DFT results

formula; symmetry; system; observed; method; result
alpha-AlLiO₂; R3̄m, #166; gap: G0W0, wavelength: 150, thickness: 500; AlLiO2 (phase not stated): refractive index = 1.624 (at 589 nm, in the basal plane); an independent-particle absorption spectrum (r²SCAN, shifted to G0W0's gap); "calculated absorption onset offset E_onset − E_g 0.11 eV; n(150 nm) 1.80; birefringence at 150 nm 0.026"
ruarsite (RuAsS); P21/c; -; -; an independent-particle absorption spectrum (r²SCAN, shifted to HSE06's gap); "calculated absorption onset offset E_onset − E_g 0.45 eV; birefringence at 589 nm 0.970; n(589 nm) 4.96"
KAlSb4; Pnma; gap: own, wavelength: 589, thickness: 500; -; r²SCAN+rVV10; "calculated absorption onset offset E_onset − E_g 0.12 eV; calculated E_P at the smallest direct gap 0.00 eV; n(589 nm) 4.37; birefringence at 589 nm 0.901"